Ba6ZnIn3Ge4 [C2] by PET-MAD-S 1.6 (machine-learned potential) => unit cell volume (28 atoms) 936.4 Å³
GaAlO3 [R3m] by PET-MAD-S 1.6+D3(BJ) (machine-learned potential) => unit cell volume (hexagonal axes) 151.2 Å³, number of atoms in the cell 15, volume per atom 10.08 Å³
Pb2ZrSnO6 [I4mm] by LAK => unit cell volume (Z = 2) 291.1 Å³
Mg2Hg4MnZnTe8 [I-42m] by r2SCAN meta-GGA => unit cell volume (32 atoms) 1075 Å³, volume per atom 33.60 Å³
Th6PtC4 [C2/m] by r2SCAN+rVV10 => unit cell volume (Z = 2) 477.4 Å³
CoCuAl5 [Cm] by DFT (PBEsol) => unit cell volume (Z = 2) 198.7 Å³
CaIn2I8 [C2/m] by r2SCAN+rVV10 => unit cell volume (22 atoms) 951.1 Å³
CsICl2 [R-3m] by DFT (PBE) => unit cell volume (hexagonal axes) 469.6 Å³, number of formula units Z 3